Calculations on p-type carriers in Au2MgF8 (P2_1/c) with r2SCAN + SOC (remark: The holes are so heavy that they may hop rather than move in bands, which the calculation assumes) yield a max. power factor/τ (T = 300 K) of 17 ×10¹⁰ W/(m K² s), a max. power factor/τ (T = 600 K) of 20 ×10¹⁰ W/(m K² s) and a max. power factor/τ (T = 900 K) of 19 ×10¹⁰ W/(m K² s).
With DFT-LDA, we obtain for Sc6O (P-31m) (at 2 GPa) a mean density of states in a window of roughly ±0.2 eV centred on E_F of 1.401 states/eV per atom.